At the r2SCAN+rVV10 level, K2BaHg2Se4 in #12 shows a ΔE_hull of 30 meV atom⁻¹, an energy of cohesion of 2.95 eV atom⁻¹, a crystal density of 5.52 g/cc and an E_form (SOC) of -1.138 eV atom⁻¹.